With r2SCAN, we obtain for Co5Al4Si in P4/mmm an energy above the convex hull of 15 meV per atom, a cohesive energy (E_coh) of 4.79 eV per atom, a N(EF) of 0.31 per eV per atom, an unrenormalized Sommerfeld coefficient γ0 of 7.4 mJ/(mol K²) and a crystal density of 6.42 g/cm³.
Calculations on Cu₃O₁₂Pt₄ in Im3̄ with r2SCAN yield an energy above the convex hull of 66 meV per atom, a cohesive energy (E_coh) of 4.18 eV per atom, a N(EF) of 0.31 per eV per atom, an unrenormalized Sommerfeld coefficient γ0 of 14.1 mJ/(mol K²), a crystal density of 9.47 g/cm³ and a formation energy E_f calculated with spin–orbit coupling (SOC) of -0.598 eV per atom.
Calculations on AlB₂Rh₅Zr₂ in P4/mbm with r2SCAN yield an energy above the convex hull of 48 meV per atom, a cohesive energy (E_coh) of 6.38 eV per atom, a N(EF) of 0.36 per eV per atom, an unrenormalized Sommerfeld coefficient γ0 of 8.5 mJ/(mol K²) and a crystal density of 9.22 g/cm³.
Calculations on C₃SY₈ in R3̄m with r²SCAN+rVV10 yield an energy above the convex hull of 49 meV per atom, a cohesive energy (E_coh) of 5.77 eV per atom, a N(EF) of 0.54 per eV per atom, an unrenormalized Sommerfeld coefficient γ0 of 15.4 mJ/(mol K²) and a crystal density of 4.53 g/cm³.
With r2SCAN, we obtain for CrIr₄Ru in C2/m an energy above the convex hull of 79 meV per atom, a cohesive energy (E_coh) of 6.48 eV per atom, a N(EF) of 0.90 per eV per atom, an unrenormalized Sommerfeld coefficient γ0 of 12.78 mJ/(mol K²), a crystal density of 18.41 g/cm³ and a formation energy E_f calculated with spin–orbit coupling (SOC) of -0.115 eV per atom.
Calculations on Ag₄BaCa₂Mg in R3̄m with r2SCAN yield an energy above the convex hull of 79 meV per atom, a cohesive energy (E_coh) of 2.63 eV per atom, a N(EF) of 0.57 per eV per atom, an unrenormalized Sommerfeld coefficient γ0 of 10.64 mJ/(mol K²) and a crystal density of 5.12 g/cm³.
Calculations on ordered W₀.₅Mo₀.₅Cr₂ in F4̄3m with r2SCAN yield an energy above the convex hull of 289 meV per atom, a cohesive energy (E_coh) of 4.30 eV per atom, a N(EF) of 1.35 per eV per atom, an unrenormalized Sommerfeld coefficient γ0 of 9.57 mJ/(mol K²), a crystal density of 10.46 g/cm³ and a formation energy E_f calculated with spin–orbit coupling (SOC) of 0.285 eV per atom.
With r²SCAN+U, we obtain for double perovskite Ca₂CrO₆Re an energy above the convex hull of 1 meV per atom, a N(EF) of 0.13 per eV per atom, an unrenormalized Sommerfeld coefficient γ0 of 3.1 mJ/(mol K²), a crystal density of 6.13 g/cm³ and a formation energy E_f calculated with spin–orbit coupling (SOC) of -2.642 eV per atom.
Calculations on AuCRhY₂ in P4/mmm with r2SCAN yield an energy above the convex hull of 14 meV per atom, a cohesive energy (E_coh) of 5.68 eV per atom, a N(EF) of 0.27 per eV per atom, an unrenormalized Sommerfeld coefficient γ0 of 3.20 mJ/(mol K²), a crystal density of 8.50 g/cm³ and a formation energy E_f calculated with spin–orbit coupling (SOC) of -0.742 eV per atom.
With r²SCAN+rVV10, we obtain for IrSe₄Ti in C2/m an energy above the convex hull of 85 meV per atom, a cohesive energy (E_coh) of 4.66 eV per atom, a N(EF) of 0.47 per eV per atom, an unrenormalized Sommerfeld coefficient γ0 of 6.60 mJ/(mol K²), a crystal density of 7.25 g/cm³ and a formation energy E_f calculated with spin–orbit coupling (SOC) of -0.777 eV per atom.
Calculations on Sr2Co2O5 in Ima2 with r²SCAN+U yield an energy above the convex hull of 28 meV per atom, a N(EF) of 0.31 per eV per atom, an unrenormalized Sommerfeld coefficient γ0 of 6.66 mJ/(mol K²) and a crystal density of 5.24 g/cm³.
Calculations on CoNi₃Rh₂ in C2/m with r2SCAN yield an energy above the convex hull of 48 meV per atom, a cohesive energy (E_coh) of 4.89 eV per atom, a N(EF) of 1.01 per eV per atom, an unrenormalized Sommerfeld coefficient γ0 of 14.34 mJ/(mol K²) and a crystal density of 10.22 g/cm³.
With r2SCAN, we obtain for PtCu in P-6m2 an energy above the convex hull of 23 meV per atom, a cohesive energy (E_coh) of 4.95 eV per atom, a N(EF) of 0.39 per eV per atom, an unrenormalized Sommerfeld coefficient γ0 of 1.84 mJ/(mol K²), a crystal density of 15.72 g/cm³ and a formation energy E_f calculated with spin–orbit coupling (SOC) of -0.153 eV per atom. In the lab, PtCu (Fm-3m) shows a Sommerfeld coefficient of 1.65 mJ/(mol K²) (disordered). In the lab, PtCu (rhombohedral mineral, R-3m) shows a density of 15.63 g/cm³ (calculated from X-ray cell).
Calculations on trimanganese carbide (Mn₃C) in P6₃22 with r2SCAN yield an energy above the convex hull of 60 meV per atom, a cohesive energy (E_coh) of 4.34 eV per atom, a N(EF) of 0.73 per eV per atom, an unrenormalized Sommerfeld coefficient γ0 of 6.88 mJ/(mol K²) and a crystal density of 6.25 g/cm³. Experimentally, Mn3C (Pnma) has a density of 7.53 g/cm³ (X-ray).
With r2SCAN, we obtain for Co₂La₃Y₂ in C2/m an energy above the convex hull of 83 meV per atom, a cohesive energy (E_coh) of 4.20 eV per atom, a N(EF) of 1.02 per eV per atom, an unrenormalized Sommerfeld coefficient γ0 of 16.87 mJ/(mol K²) and a crystal density of 6.00 g/cm³.
Calculations on Ge₃Ru₄Sc in I4/mmm with r2SCAN yield an energy above the convex hull of 0.0 meV per atom, a cohesive energy (E_coh) of 5.57 eV per atom, a N(EF) of 0.20 per eV per atom, an unrenormalized Sommerfeld coefficient γ0 of 3.84 mJ/(mol K²) and a crystal density of 9.86 g/cm³.
Calculations on Br₄CePu in P2/m with r²SCAN+rVV10 yield an energy above the convex hull of 78 meV per atom, a cohesive energy (E_coh) of 4.17 eV per atom, a N(EF) of 0.33 per eV per atom, an unrenormalized Sommerfeld coefficient γ0 of 4.68 mJ/(mol K²) and a crystal density of 6.08 g/cm³.
With r²SCAN+rVV10, we obtain for CFeLa₂ in Immm an energy above the convex hull of 24 meV per atom, a cohesive energy (E_coh) of 5.41 eV per atom, a N(EF) of 0.56 per eV per atom, an unrenormalized Sommerfeld coefficient γ0 of 5.28 mJ/(mol K²) and a crystal density of 5.65 g/cm³.
Calculations on BaRh₆Sb₃Si in P6̄m2 with r2SCAN yield an energy above the convex hull of 44 meV per atom, a cohesive energy (E_coh) of 4.91 eV per atom, a N(EF) of 0.36 per eV per atom, an unrenormalized Sommerfeld coefficient γ0 of 9.5 mJ/(mol K²), a crystal density of 9.73 g/cm³ and a formation energy E_f calculated with spin–orbit coupling (SOC) of -0.635 eV per atom.
Calculations on La₄S₂SbSn in P2/m with r²SCAN+rVV10 yield an energy above the convex hull of 57 meV per atom, a cohesive energy (E_coh) of 5.46 eV per atom, a N(EF) of 0.34 per eV per atom, an unrenormalized Sommerfeld coefficient γ0 of 6.40 mJ/(mol K²), a crystal density of 5.92 g/cm³ and a formation energy E_f calculated with spin–orbit coupling (SOC) of -1.795 eV per atom.
With r2SCAN, we obtain for Mg6RhAu2 in P-3m1 an energy above the convex hull of 84 meV per atom, a cohesive energy (E_coh) of 2.91 eV per atom, a N(EF) of 0.33 per eV per atom, an unrenormalized Sommerfeld coefficient γ0 of 7.11 mJ/(mol K²), a crystal density of 6.65 g/cm³ and a formation energy E_f calculated with spin–orbit coupling (SOC) of -0.409 eV per atom.
Calculations on CuFeGa₂Pd₄ in P4/mmm with r2SCAN yield an energy above the convex hull of 61 meV per atom, a cohesive energy (E_coh) of 4.26 eV per atom, a N(EF) of 0.41 per eV per atom, an unrenormalized Sommerfeld coefficient γ0 of 7.84 mJ/(mol K²) and a crystal density of 10.21 g/cm³.
With r2SCAN, we obtain for Ti2Ni21B6 in Fm-3m an energy above the convex hull of 0.0 meV per atom, a cohesive energy (E_coh) of 5.33 eV per atom, a N(EF) of 0.68 per eV per atom, an unrenormalized Sommerfeld coefficient γ0 of 46.1 mJ/(mol K²) and a crystal density of 8.26 g/cm³.
With r2SCAN, we obtain for PdPt₄Si₃Sr₂ in P4̄m2 an energy above the convex hull of 109 meV per atom, a cohesive energy (E_coh) of 5.31 eV per atom, a N(EF) of 0.50 per eV per atom, an unrenormalized Sommerfeld coefficient γ0 of 11.7 mJ/(mol K²), a crystal density of 10.14 g/cm³ and a formation energy E_f calculated with spin–orbit coupling (SOC) of -0.849 eV per atom.